{"compound": "KAgF4", "space_group": "I4/mcm, no. 140", "method": "DD-r²SCANH with spin-orbit coupling", "E_g^dir − E_g (DD-r2SCANH) [eV]": 0.16}
{"compound": "Li5AsS4Cl2", "space_group": "Amm2, no. 38", "method": "DD-r²SCANH with spin-orbit coupling", "E_g^dir − E_g (DD-r2SCANH) [eV]": 0.10}
{"compound": "cubic pyrochlore Y2Ge2O7", "method": "DD-r²SCANH with spin-orbit coupling", "E_g^dir − E_g (DD-r2SCANH) [eV]": 0.09}
{"compound": "CsYZnSe3", "space_group": "Cmcm, no. 63", "method": "DD-r²SCANH with spin-orbit coupling", "E_g^dir − E_g (DD-r2SCANH) [eV]": 0.08}
{"compound": "ZnGeTe5", "space_group": "I-4, no. 82", "method": "DD-r²SCANH with spin-orbit coupling", "E_g^dir − E_g (DD-r2SCANH) [eV]": 0.02}
{"compound": "LiAl7Si2N10", "space_group": "P21", "method": "DD-r²SCANH", "E_g^dir − E_g (DD-r2SCANH) [eV]": 0.04}
{"compound": "Ba2RhH5", "space_group": "Pmn21, no. 31", "method": "DD-r²SCANH with spin-orbit coupling", "E_g^dir − E_g (DD-r2SCANH) [eV]": 0.05}
{"compound": "SrPbLuTaO6", "space_group": "R3, no. 146", "method": "DD-r²SCANH with spin-orbit coupling", "E_g^dir − E_g (DD-r2SCANH) [eV]": 0.17}
{"compound": "ZnAl2S4", "space_group": "Fd-3m, no. 227", "method": "DD-r²SCANH with spin-orbit coupling", "E_g^dir − E_g (DD-r2SCANH) [eV]": 0.00}
{"compound": "SrIn2Se4", "space_group": "I422, no. 97", "method": "DD-r²SCANH with spin-orbit coupling", "E_g^dir − E_g (DD-r2SCANH) [eV]": 0.03}
{"compound": "TlAu(SeO4)2", "space_group": "C2/m, no. 12", "method": "DD-r²SCANH with spin-orbit coupling", "E_g^dir − E_g (DD-r2SCANH) [eV]": 0.11}
{"compound": "xenotime YPO4", "space_group": "I41/amd", "method": "DD-r²SCANH with spin-orbit coupling", "E_g^dir − E_g (DD-r2SCANH) [eV]": 0.16}
{"compound": "Rb2Pb2O3", "space_group": "I213, no. 199", "method": "DD-r²SCANH with spin-orbit coupling", "E_g^dir − E_g (DD-r2SCANH) [eV]": 0.01}
{"compound": "LiNbWO6", "space_group": "R3, no. 146", "method": "DD-r²SCANH with spin-orbit coupling", "E_g^dir − E_g (DD-r2SCANH) [eV]": 0.03}
{"compound": "BaSi2S5", "space_group": "Fd-3m, no. 227", "method": "DD-r²SCANH with spin-orbit coupling", "E_g^dir − E_g (DD-r2SCANH) [eV]": 0.06}
{"compound": "Mg4TiSi3O12", "space_group": "P1, no. 1", "method": "DD-r²SCANH", "E_g^dir − E_g (DD-r2SCANH) [eV]": 0.06}
{"compound": "Mg2PBr", "space_group": "I-42d, no. 122", "method": "DD-r²SCANH with spin-orbit coupling", "E_g^dir − E_g (DD-r2SCANH) [eV]": 0.18}
{"compound": "Tl2MoO2F4", "space_group": "Cm, no. 8", "method": "DD-r²SCANH with spin-orbit coupling", "E_g^dir − E_g (DD-r2SCANH) [eV]": 0.23}
{"compound": "Na2GeOS2", "space_group": "Cmc21, no. 36", "method": "DD-r²SCANH with spin-orbit coupling", "E_g^dir − E_g (DD-r2SCANH) [eV]": 0.43}
{"compound": "CsHgP", "space_group": "Cmcm, no. 63", "method": "DD-r²SCANH with spin-orbit coupling", "E_g^dir − E_g (DD-r2SCANH) [eV]": 0.55}
{"compound": "Sc2CF2", "space_group": "R-3m, no. 166", "method": "DD-r²SCANH", "E_g^dir − E_g (DD-r2SCANH) [eV]": 0.49}
{"compound": "LuSbO4", "space_group": "I41/a", "method": "DD-r²SCANH with spin-orbit coupling", "E_g^dir − E_g (DD-r2SCANH) [eV]": 0.00}
{"compound": "BeF6", "space_group": "I4/mmm, no. 139", "method": "DD-r²SCANH", "E_g^dir − E_g (DD-r2SCANH) [eV]": 0.68}
{"compound": "Li2TiCl6", "space_group": "P-31m", "method": "DD-r²SCANH", "E_g^dir − E_g (DD-r2SCANH) [eV]": 0.10}
{"compound": "CsAuI2Cl", "space_group": "I4/mmm, no. 139", "method": "DD-r²SCANH with spin-orbit coupling", "E_g^dir − E_g (DD-r2SCANH) [eV]": 0.00}
{"compound": "AgAlTe2", "space_group": "I-42d, no. 122", "method": "DD-r²SCANH with spin-orbit coupling", "E_g^dir − E_g (DD-r2SCANH) [eV]": 0.00}
{"compound": "double perovskite Ca2MgTeO6", "method": "DD-r²SCANH with spin-orbit coupling", "E_g^dir − E_g (DD-r2SCANH) [eV]": 0.15}
{"compound": "Cs2ThCl6", "space_group": "P-3m1, no. 164", "method": "DD-r²SCANH with spin-orbit coupling", "E_g^dir − E_g (DD-r2SCANH) [eV]": 0.00}
{"compound": "MgTiCl6", "space_group": "R3, no. 146", "method": "DD-r²SCANH", "E_g^dir − E_g (DD-r2SCANH) [eV]": 0.00}
{"compound": "TaOI2", "space_group": "C2/m", "method": "DD-r²SCANH with spin-orbit coupling", "E_g^dir − E_g (DD-r2SCANH) [eV]": 0.15}
{"compound": "Li2SnSe3", "space_group": "Cc", "method": "DD-r²SCANH with spin-orbit coupling", "E_g^dir − E_g (DD-r2SCANH) [eV]": 0.00}
{"compound": "PbSnO2", "space_group": "P4/nmm, no. 129", "method": "DD-r²SCANH with spin-orbit coupling", "E_g^dir − E_g (DD-r2SCANH) [eV]": 1.19}